Calculated properties

Compound, Functional, γ [J/m2], Chemical potential at which the surface clears [eV], Distance to the nearest boundary in the phase diagram [eV], Segregation energy E_seg [eV]
"Si in Ge(001) (strain −2%, Δμ_Sb = −0.12 eV)", VASP (PBE), 0.322, -0.616, 0.50, 0.0524